DFT results

| formula | symmetry | system | theory | remark | result |
|---|---|---|---|---|---|
| W(110) on B-ended MgB2(0001) (aluminium diboride structure) | - | - | r²SCAN+rVV10 | - | film–substrate separation 1.75 Å |
| BaSr2MgSi2O8 | P-3m1 | La on Sr's site, in the growth that favours it most | r²SCAN with HSE06 band edges | further charges may be stable | midgap formation energy -0.60 eV |